1. As4 Ca1 Mg5 in P-3m1, at 600 kelvin: DFT (r2SCAN) frequency ω at which the normalized cumulative κL reaches 50% 67 1/cm, frequency ω at which the normalized cumulative κL reaches 90% 174 1/cm